Simulation summary

Formula	Symmetry	Method	Result
Heusler TiRu2Ga	Fm-3m	HSE06	unit cell volume 220.6 Å³; number of atoms in the cell 16
ScCoRh2B	P4/mmm	r2SCAN	unit cell volume (Z = 1) 65.10 Å³
Ti2Ni4ZnAl	P-3m1	r²SCAN-L	unit cell volume (8 atoms) 105.3 Å³
Ga2S3	R-3m	r²SCAN+rVV10	unit cell volume (hexagonal axes, 15 atoms) 282.9 Å³
BaSrLaBiO6	Pc	r2SCAN	unit-cell volume 327.8 Å³; number of formula units Z 2
TiNb4Mo3	R-3m	PBEsol	unit-cell volume (hexagonal axes) 393.8 Å³; number of formula units Z 3
InSi2TaO8	I-4m2	PBE	cell volume (Z = 2) 261.9 Å³
Zn2SSe	R3m	PET-OMAD-S+D3(BJ) (machine-learned potential)	unit-cell volume (hexagonal axes) 241.5 Å³; number of formula units Z 3